DFT results

Crystal	Symmetry	Functional	Result
CeBi2NpO8	P-1	DFT-r2SCAN	m_e* (3° from a*) 3.8 m₀; m_e* at 3° from b 9.4 m₀
PbAgCl3	No. 8	r2SCAN+rVV10	electron effective mass along the b axis 0.39 m₀; effective mass of electrons at an angle of 4° to the crystallographic c axis 1.6 m₀; m_e* (4° from a*) 3.6 m₀
YSmNa2Te4	No. 10	r2SCAN+rVV10	electron effective mass along the b axis 0.41 m₀; effective electron mass in the a direction 0.43 m₀; conduction-band effective mass normal to the (001) plane 0.63 m₀
Nb2SiTe4	No. 2	r2SCAN+rVV10	electron mass 6° off the a-axis 0.26 m₀; effective mass of electrons at an angle of 6° to the crystallographic c axis 0.39 m₀; effective mass of electrons normal to the (010) plane 1.4 m₀
Mn3CoMgO8	No. 166	r2SCAN+U	effective mass of conduction electrons within the a–b plane 1.7 m₀; electron effective mass along the c axis 1.9 m₀
ordered FeSe1.5S0.5	No. 6	DFT-r2SCAN	conduction-band effective mass along the [101] axis 1.1 m₀; electron effective mass along the b axis 2.7 m₀; m_e* at 10° from [10−1] 5.1 m₀
RbBe2MnCl8	P-1	r2SCAN+U+rVV10	m_e* at 10° from [111] 1.2 m₀; m_e* at 11° from [10−1] 2.0 m₀; conduction-band effective mass 22° off the ac-plane normal 6.2 m₀
RhBa2OF6	No. 9	DFT-r2SCAN	electron effective mass along the c axis 0.45 m₀
PuCe2Rb3Se6	No. 12	r2SCAN+rVV10	m_e* (9° from a*) 36 m₀
RhF3	No. 36	DFT-r2SCAN	effective electron mass in the a direction 1.1 m₀; electron effective mass along the c axis 3.4 m₀; electron effective mass along the b axis 3.5 m₀
TiNiKS3	No. 11	DFT-r2SCAN	m_e* at 6° from [101] 2.2 m₀; electron effective mass along the b axis 2.7 m₀; m_e* at 11° from [10−1] 20 m₀
SnCs2ICl3	No. 107	r2SCAN+rVV10	effective mass of conduction electrons within the a–b plane 0.25 m₀; electron effective mass along the c axis 4.0 m₀